Computed values

Task: estimate the PBEsol+DMFT result for WCr (space group P4/nmm).
Answer: electronic heat capacity coefficient γ 3.498 mJ/(mol K²)

Task: estimate the r²SCAN result for FeCoGa₂ (space group #139).
Answer: energy above hull 103 meV/atom, cohesive energy 3.85 eV/atom, states at Fermi level 0.29 per eV per atom, unenhanced Sommerfeld coefficient 2.76 mJ/(mol K²) and density 8.67 g/cm³

Q: What does PBEsol+DMFT give for Cr₉Co₂Ir (space group #71)?
A: The electronic heat capacity coefficient γ is 75.20 mJ/(mol K²).

Q: What does r²SCAN give for Ca2ScAu2 (space group P4/mbm)?
A: The energy above hull is 86 meV/atom, the cohesive energy is 3.68 eV/atom, the states at Fermi level is 0.69 per eV per atom, the unenhanced Sommerfeld coefficient is 8.15 mJ/(mol K²), the density is 6.93 g/cm³ and the formation energy with spin-orbit coupling is -0.692 eV/atom.

Task: estimate the r²SCAN result for Hf₂GeC MAX phase.
Answer: energy above hull 24 meV/atom, cohesive energy 6.94 eV/atom, states at Fermi level 0.35 per eV per atom, unenhanced Sommerfeld coefficient 3.32 mJ/(mol K²), density 11.59 g/cm³ and formation energy with spin-orbit coupling -0.888 eV/atom

Task: estimate the PBEsol result for AuPt₂ (space group #164).
Answer: entropy at 298.15 K 128.46 J/(mol K)

Task: estimate the r²SCAN result for Sc₄HfAl₃ (space group #123).
Answer: energy above hull 58 meV/atom, cohesive energy 4.50 eV/atom, states at Fermi level 0.58 per eV per atom, unenhanced Sommerfeld coefficient 10.96 mJ/(mol K²), density 4.50 g/cm³ and formation energy with spin-orbit coupling -0.348 eV/atom

Task: estimate the r²SCAN result for Sc₅Ge₄ (space group #62).
Answer: energy above hull 0.0 meV/atom, cohesive energy 4.89 eV/atom, states at Fermi level 0.45 per eV per atom, unenhanced Sommerfeld coefficient 9.45 mJ/(mol K²) and density 4.80 g/cm³

Q: What does r²SCAN+rVV10 give for PtS₂ (space group #186)?
A: The isochoric heat capacity (50 K) is 11.1 J/(mol K), the isochoric heat capacity (100 K) is 30.0 J/(mol K), the isochoric heat capacity (200 K) is 56.1 J/(mol K), the isochoric heat capacity (298 K) is 65.1 J/(mol K), the isochoric heat capacity (600 K) is 72.3 J/(mol K) and the isochoric heat capacity (1000 K) is 73.8 J/(mol K).
When PtS2 (P-3m1) is measured, the heat capacity is 15.75 cal/(mol K) (298 K).

Q: What does r²SCAN give for non-crystalline Fe₀.₇₃Ta₀.₁₂B₀.₁₅ (remark: a learned potential made the glass)?
A: The vibrational entropy at 300 K is 3.31 k_B per atom and the zero-point energy is 43.9 meV/atom.

Task: estimate the r²SCAN result for non-crystalline Fe₀.₆₆Co₀.₂₂B₀.₁₂ (remark: a learned potential made the glass; some cells are partly ordered).
Answer: vibrational entropy at 300 K 3.20 k_B per atom and zero-point energy 44.0 meV/atom

Task: estimate the r²SCAN+rVV10 result for glassy Zr₀.₆₉Si₀.₂₅Hf₀.₀₆O₂ (remark: a learned potential made the glass).
Answer: vibrational entropy at 300 K 2.12 k_B per atom and zero-point energy 77.1 meV/atom